Compound  Space group  Functional  Calculated offset of the absorption onset above the band gap [eV]  Direct absorption onset at α = 10 μm⁻¹ [eV]  Direct absorption coefficient at 589 nm [per μm]  Theoretical maximum power conversion efficiency of a 0.5 μm thick solar cell from direct absorption [%]
orthorhombic RbGe3As3  Pnma, No. 62  r2SCAN+rVV10 shifted to the HSE06 gap  0.21  2.26  9.1  27.5